DFT results

At the PBEsol, harmonic level, AcO6Ra2Sb (R-3) shows a ratio of upper to lower edge frequency of the lowest phonon band gap (PBEsol, 1 if no gap) of 1.19, a PBEsol zero-point energy of 47.7 meV/atom and a PBEsol vibrational entropy S_vib at 298 K of 298 J/(mol K).